First-principles data

HSE06 + SOC predicts that n-type conduction in ordered Mg$_{0.5}$Cd$_{0.5}$Se in P$\bar{4}$m2 has a thermopower at 900 K for a doping level of 1e+18 cm⁻³ of -413 μV/K, a thermopower at 900 K for a doping level of 1e+19 cm⁻³ of -223 μV/K and a thermopower at 900 K for a doping level of 1e+20 cm⁻³ of -78 μV/K.

r²SCAN+rVV10 predicts that Ac3 K4 La1 Te8 in R$\bar{3}$m has an electric field gradient (EFG) V$_{zz}$ at lanthanum nuclei of 1.46 ×10²¹ V/m², a lanthanum electric field gradient (EFG) asymmetry parameter of 0.00, an absolute value of eQV_zz/h at the lanthanum nucleus of 7.29 MHz, a highest zero-field quadrupole resonance frequency of the La nuclei of 1.56 MHz, an electric field gradient (EFG) V$_{zz}$ at actinium nuclei of 4.66 ×10²¹ V/m² and an actinium electric field gradient (EFG) asymmetry parameter of 0.26.

r²SCAN+rVV10 gives Fr5 Se5 U1 in C2/m an average Bader volume per Fr atom of 43.2 Å^3, an average Bader volume per U atom of 20.9 Å^3 and an average Bader volume per Se atom of 41.1 Å^3.

r²SCAN+rVV10 predicts that Mo1 S4 Ta1 in Pm has an absolute value of eQV_zz/h at the molybdenum nucleus of 3.48 MHz and a highest zero-field quadrupole resonance frequency of the Mo nuclei of 1.04 MHz.

r2SCAN meta-GGA predicts that S1 Sn2 Ti6 in P$\bar{6}$2m has a bare Drude plasma energy of 2.46 eV, a lowest unscreened intraband plasma energy over electric-field directions of 1.66 eV, a ħω of the lowest plasmon of 18.16 eV, a plasmonic figure of merit −ε′/ε″ at 633 nm of 0.19, a total solar absorptance of an opaque surface of 43 % and a light transmittance τ$_{v}$ of a 10 nm layer of 26 %.

r²SCAN+rVV10 with HSE06 band edges gives a gallium antisite on the tellurium site (Ga$_\text{Te}$) in chalcopyrite copper gallium telluride in I$\bar{4}$2d (optimal growth conditions for forming the defect) a formation energy for E$_{F}$ in the middle of the band gap of 2.02 eV.

r²SCAN+rVV10 and r²SCAN predicts that As4 Ga1 Na3 Sr3 in P6$_{3}$mc has a maximum e$_{33}$ over all directions of 0.44 C/m2, a piezoelectric coefficient d$_{33}$ maximized over crystal orientation of 7.8 pC/N, a highest piezoelectric d constant for shear deformation of 8.8 pC/N, a magnitude of d$_{h}$ of 0.2 pC/N, a longitudinal piezoelectric g constant maximised over direction of 53.1 mV m/N and a maximum thickness-mode electromechanical coupling coefficient k_t² of 1.8 %.

r2SCAN meta-GGA gives Co3Ga2Ge in Cmmm a one-dimensional r.m.s. amplitude of vibration of cobalt atoms at 298 K of 0.078 Å, a one-dimensional r.m.s. amplitude of vibration of gallium atoms at 298 K of 0.069 Å and a one-dimensional r.m.s. amplitude of vibration of germanium atoms at 298 K of 0.068 Å.

r2SCAN meta-GGA gives In6 Pt1 Sr2 in P$\bar{3}$m1 a bare Drude plasma energy of 4.48 eV, a lowest unscreened intraband plasma energy over electric-field directions of 4.36 eV, a ħω of the lowest plasmon of 11.16 eV, a plasmonic figure of merit −ε′/ε″ at 633 nm of 0.86, a total solar absorptance of an opaque surface of 31 % and a light transmittance τ$_{v}$ of a 10 nm layer of 31 %.

HSE06 + SOC gives n-type conduction in Br10 Pd1 Y6 in P$\bar{1}$ a thermopower at room temperature for a doping level of 1e+18 cm⁻³ of -499 μV/K, a thermopower at room temperature for a doping level of 1e+19 cm⁻³ of -307 μV/K, a thermopower at room temperature for a doping level of 1e+20 cm⁻³ of -152 μV/K and a thermopower at room temperature for a doping level of 1e+21 cm⁻³ of -46 μV/K.

r²SCAN+U gives KTiF4 in Pnma a largest sphere-integrated spin magnetic moment of 0.70 μB and an energy change from the most favourable altermagnetic order to the most favourable competing order of 0.0 meV per magnetic atom.

r2SCAN meta-GGA predicts that Au2 O5 Ru1 in P1 has an average volume per atom of 20.1 Å^3/atom.

optB88-vdW predicts that B6 Ti2 V1 in P6/mmm (remark: doubtful: it includes the strain energy of another functional's geometry) has a formation energy of -0.94 eV atom⁻¹.

r2SCAN meta-GGA gives Br3 Si1 Tb3 in I4$_{1}$32 a λ of 0.26, a relative contribution of the three lowest phonon branches to λ of 4 %, a T$_{c}$ (superconducting, no 4f moments) of 0.00 K, a superconducting transition temperature from an anisotropic calculation without 4f moments of 0.00 K, an electronic heat capacity coefficient renormalised by electron-phonon coupling of 6.9 mJ/(K² mol of formula units) and a spin-summed density of states at the Fermi energy of 0.33 per eV per atom.

r2SCAN meta-GGA predicts that Co2 In1 Y3 in P4/mmm has a d ln μ/d ln V of the magnetic moment μ of 0.93 and an incompressibility K of 69.1 GPa.

r²SCAN+U predicts that the (0 0 1) facet of Ca1 Cr2 O8 P2 in P$\bar{1}$ (half a plane of Cr termination above O and O and, on the other side, half a plane of Cr termination above O) has an average surface energy of the two slab faces of 0.71 J/m², an E$_{SS}$ − E$_{V}$ (filled surface states) of 0.15 eV, an energy of the lowest unoccupied surface state below the CBM of 0.99 eV and a mean direction-averaged surface stress (tensile positive) of 0.3 N/m.